First-principles data

## hexagonal GeMnNi (P6̄2m, no. 189)
PBE results
total magnetic moment: 3.2 μB/formula unit

## trigonal CIn₂N₄Y₇ (P3̄m1, no. 164)
r2SCAN results
net magnetic moment: 0.00 μB/formula unit